DFT results

r2SCAN+rVV10 gives Cs₂RhBr₄F₂ in I4/mmm, #139 an energy above the convex hull of 75 meV per atom, an E_coh of 3.25 eV/atom and a D_calc of 4.41 g cm⁻³.

r2SCAN+rVV10 gives InHTe in C2/m, #12 an energy above the convex hull of 21 meV per atom, an E_coh of 2.77 eV/atom, a D_calc of 4.66 g cm⁻³ and a ΔE_f with SOC of -0.270 eV/atom.